r2SCAN meta-GGA gives Dy2MgCo2 (Immm) a bulk modulus of 67 GPa.

r2SCAN meta-GGA predicts that Li2HfO3 (C2/c) has a bulk modulus of 115 GPa.

r2SCAN meta-GGA predicts that cubic Laves phase LuIr2 has a bulk modulus of 226 GPa.

GGA-PBEsol predicts that FeNiSi (Pnma) has a bulk modulus of 193 GPa.

r2SCAN+U gives scheelite-type HoCrO4 a bulk modulus of 165 GPa.

r2SCAN meta-GGA predicts that HfMnFe4 (F-43m) has a bulk modulus of 136 GPa.

HSE06 hybrid DFT predicts that BaPdAuGa (R3m) has a bulk modulus of 56 GPa.

r2SCAN meta-GGA gives Ni2H (P-3m1) a bulk modulus of 212 GPa.